We ran DFT (r2SCAN) on Rh₂Zr₃ (P4/mmm, no. 123) and found that its elastic constant (C11) is 215 GPa, its elastic constant (C12) is 130 GPa, its elastic constant (C13) is 112 GPa, its elastic constant (C33) is 192 GPa, its elastic constant (C44) is 44.8 GPa and its elastic constant (C66) is 43.1 GPa.
We ran r2SCAN+rVV10 on Sc5SiTe5 (C2/m) and found that its elastic constant (C44) is 30.6 GPa, its elastic constant (C55) is 47.8 GPa, its elastic constant (C66) is 30.0 GPa, its elastic constant (C15) is -14.6 GPa, its elastic constant (C25) is 0.9 GPa and its elastic constant (C35) is 10.3 GPa.